{"compound": "SiC₃N₄", "space_group": "Pm", "method": "PBEsol", "volume of the unit cell [Å³]": 59.48, "number of atoms in the cell": 8}
{"compound": "Ag3Mo3F22", "space_group": "P4/m", "method": "r2SCAN+U", "unit cell volume [Å³]": 479.4, "number of formula units Z": 1, "volume per atom [Å³]": 17.12}
{"compound": "SrNb3O6", "space_group": "R3m", "method": "MACE-MPA-0 (machine-learned potential)", "unit cell volume (hexagonal axes) [Å³]": 385.3, "number of formula units Z": 3}
{"compound": "TaNb₂P₃", "space_group": "Immm", "method": "PBEsol", "volume of the unit cell (12 atoms) [Å³]": 190.1}
{"compound": "perovskite-type RbNbO3", "space_group": "Amm2", "method": "PET-MAD-S 1.6 (machine-learned potential)", "cell volume V [Å³]": 138.9, "number of formula units Z": 2}
{"compound": "CoAgSn₄", "space_group": "P4/mmm", "method": "r2SCAN", "unit cell volume (6 atoms) [Å³]": 134.0}
{"compound": "ordered Ta₀.₅Nb₀.₅N", "space_group": "P6̄", "method": "RPBE", "unit cell volume (12 atoms) [Å³]": 141.5}
{"compound": "Au₄TeSe₅", "space_group": "I4/m", "method": "MACE-MPA-0 (machine-learned potential)", "volume of the unit cell [Å³]": 441.6, "number of formula units Z": 2, "volume per atom [Å³]": 22.08}
{"compound": "C₄H₃FN₂O₂", "space_group": "P2₁/c", "method": "r2SCAN+rVV10", "conventional cell volume (Z = 4) [Å³]": 444.5, "volume per atom [Å³]": 9.260}
{"compound": "TaNb₃Ru₁₂", "space_group": "Im3̄m", "method": "PBEsol", "volume of the unit cell [Å³]": 457.2, "number of formula units Z": 2}
{"compound": "BaTiS₃", "space_group": "Amm2", "method": "PBEsol", "conventional cell volume [Å³]": 218.1, "number of formula units Z": 2, "volume per atom [Å³]": 21.81}
{"compound": "Sr₂Au₂Bi", "space_group": "P4/mbm", "method": "HSEsol", "unit cell volume [Å³]": 277.8, "number of atoms in the cell": 10, "volume per atom [Å³]": 27.78}
{"compound": "Ta₅VRhNi", "space_group": "Pmm2", "method": "PBEsol", "unit cell volume [Å³]": 126.2, "number of atoms in the cell": 8}
{"compound": "Al₃TaO₇", "space_group": "C222₁", "method": "r2SCAN", "unit cell volume [Å³]": 441.4, "number of formula units Z": 4, "volume per atom [Å³]": 10.03}
{"compound": "SnGe4Te5", "space_group": "C2/m", "method": "r2SCAN", "conventional cell volume [Å³]": 554.0, "number of formula units Z": 2, "volume per atom [Å³]": 27.70}
{"compound": "Ti₂GeAsTe₂", "space_group": "P4̄m2", "method": "r2SCAN+D3(BJ)", "unit cell volume [Å³]": 126.9, "number of formula units Z": 1}
{"compound": "ordered ZnZr₀.₅Ti₀.₅O₃", "space_group": "R3", "method": "MACE-MPA-0 (machine-learned potential)", "unit cell volume (hexagonal axes, 30 atoms) [Å³]": 343.4}
{"compound": "Sr₅Bi₂Sb₂", "space_group": "Cmce", "method": "r2SCAN", "unit cell volume (Z = 4) [Å³]": 1325}
{"compound": "BaSnSeS", "space_group": "P21/c", "method": "r2SCAN+rVV10", "conventional cell volume (16 atoms) [Å³]": 497.8}
{"compound": "Lu₂Y₃P₄", "space_group": "C2/m", "method": "r2SCAN", "conventional cell volume [Å³]": 431.3, "number of atoms in the cell": 18, "volume per atom [Å³]": 23.96}
{"compound": "Ga₂AlNP₂", "space_group": "Imm2", "method": "r2SCAN", "volume of the conventional unit cell (Z = 2) [Å³]": 200.1}
{"compound": "SrAg2AuGa4", "space_group": "I4/mmm", "method": "PBEsol", "conventional cell volume [Å³]": 652.7, "number of formula units Z": 4, "volume per atom [Å³]": 20.40}
{"compound": "Pb₂CdO₂I₂", "space_group": "C2/m", "method": "r2SCAN+rVV10", "cell volume (Z = 2) [Å³]": 355.6}
{"compound": "CoAgCu₂", "space_group": "R3m", "method": "SevenNet-l3i5 (machine-learned potential)", "volume of the conventional unit cell (hexagonal axes, 12 atoms) [Å³]": 160.2}
{"compound": "simple cubic Ge", "space_group": "Pm-3m", "method": "LDA", "cell volume V (1 atom) [Å³]": 18.52}
{"compound": "Pr₅GeSi₂", "space_group": "I4/mcm", "method": "PBEsol", "volume of the conventional unit cell [Å³]": 838.4, "number of atoms in the cell": 32}
{"compound": "Li₄BeP₂", "space_group": "P4̄m2", "method": "HSE06", "conventional cell volume [Å³]": 87.57, "number of atoms in the cell": 7, "volume per atom [Å³]": 12.51}
{"compound": "Ti₂SiSn", "space_group": "I4̄m2", "method": "r2SCAN", "unit cell volume [Å³]": 135.0, "number of formula units Z": 2, "volume per atom [Å³]": 16.87}
{"compound": "HfZrCS", "space_group": "P6̄m2", "method": "rSCAN", "cell volume [Å³]": 120.6, "number of atoms in the cell": 8}
{"compound": "Ni6Zn2C", "space_group": "Fm-3m", "method": "PBEsol", "unit cell volume (Z = 4) [Å³]": 374.1}
{"compound": "AgGaSeTe", "space_group": "P-6m2", "method": "PBE+D3(BJ)", "volume of the unit cell (Z = 2) [Å³]": 206.4}
{"compound": "C18H9N5", "space_group": "P-1", "method": "r2SCAN+rVV10", "volume of the conventional unit cell [Å³]": 649.6, "number of formula units Z": 2}